First-principles data

## tetragonal Au₂PdIn (space group I4/mmm)
SevenNet-l3i5 (machine-learned potential) results
cell volume V: 145.5 Å³
number of atoms in the cell: 8

## tetragonal CsLiPt₈Cd₂In₁₃ (space group P4/nmm)
r²SCAN+rVV10 results
unit-cell volume (50 atoms): 1094 Å³
volume per atom: 21.89 Å³

## monoclinic Sc₃Ni₄Zn₂ (space group C2/m)
r²SCAN results
unit cell volume: 263.5 Å³
number of formula units Z: 2

## cubic LiPd₃ (space group Pm3̄m)
PET-OMat-S (machine-learned potential) results
volume of the conventional unit cell: 58.25 Å³
number of formula units Z: 1

## orthorhombic Pd₂Au (space group Immm)
r²SCAN results
volume of the conventional unit cell: 94.60 Å³
number of atoms in the cell: 6
volume per atom: 15.77 Å³

## cubic DyAgCu₄ (space group F4̄3m)
GGA-PBEsol results
cell volume: 347.4 Å³
number of atoms in the cell: 24
volume per atom: 14.48 Å³

## tetragonal WS₃ (space group P4/nmm)
GGA-PBE results
volume of the unit cell (Z = 2): 264.3 Å³

## zinc-blende FeN
GGA-PBEsol results
volume of the conventional unit cell: 73.42 Å³
number of formula units Z: 4
volume per atom: 9.177 Å³

## monoclinic Cd₄SeTe₃ (space group Cm)
Stillinger-Weber (force field) results
volume of the conventional unit cell: 517.3 Å³
number of formula units Z: 2

## tetragonal NiPt₅Fe₂ (space group I4/mmm)
EAM (force field) results
cell volume V: 213.7 Å³
number of atoms in the cell: 16

## tetragonal Ta₂PtAl₅ (space group P4/mmm)
r²SCAN+D3(BJ) results
cell volume (Z = 1): 124.8 Å³
volume per atom: 15.60 Å³

## La4Se2Cl3 (space group P-3m1)
r²SCAN+rVV10 results
volume of the unit cell: 251.8 Å³
number of formula units Z: 1